Calculated properties

CaBeSbH [P3m1] by PET-MAD-S 1.6 (machine-learned potential) => unit-cell volume (Z = 1) 69.23 Å³
CaW6O18 [P6/mmm] by PET-MAD-S 1.6 (machine-learned potential) => unit-cell volume (25 atoms) 357.0 Å³
Be12Ti [I4/mmm, No. 139] by PBE => unit-cell volume (26 atoms) 223.1 Å³
CaMgNi4 [F-43m] by HSEsol => unit-cell volume 325.8 Å³, number of atoms in the cell 24
LiSrVO4 [I-4] by r2SCAN => unit-cell volume (Z = 2) 191.5 Å³
CuAu-ordered InGaP2 [P-4m2] by revPBE+D3(BJ) => unit-cell volume (4 atoms) 89.83 Å³
HfAl2Ga [F222] by PBEsol => unit-cell volume 266.6 Å³, number of formula units Z 4
MoGa2 [Cmcm, No. 63] by r²SCAN+rVV10 => unit-cell volume (12 atoms) 179.4 Å³, volume per atom 14.95 Å³
In2SnO4 [P21/c, No. 14] by r²SCAN+rVV10 => unit-cell volume (Z = 4) 417.8 Å³
ZrGeTe4 [Cmc21, No. 36] by r²SCAN+D4 => unit-cell volume 728.6 Å³, number of atoms in the cell 24
SnO2 [Pbca, No. 61] by MACE-MPA-0 (machine-learned potential) => unit-cell volume 313.9 Å³, number of formula units Z 8, volume per atom 13.08 Å³
RhCu3 [Cmmm, No. 65] by PBEsol => unit-cell volume (8 atoms) 96.33 Å³, volume per atom 12.04 Å³
bixbyite In2O3 [Ia-3] by r²SCANh => unit-cell volume 1037 Å³, number of formula units Z 16
PdSb32O47 [P1, No. 1] by HSEsol => unit-cell volume 1323 Å³, number of atoms in the cell 80, volume per atom 16.54 Å³
AcN [P63mc, No. 186] by r²SCAN+rVV10 => unit-cell volume 98.60 Å³, number of atoms in the cell 4
Ru3PtGeSi3 [P4mm] by PBEsol => unit-cell volume 104.6 Å³, number of formula units Z 1, volume per atom 13.07 Å³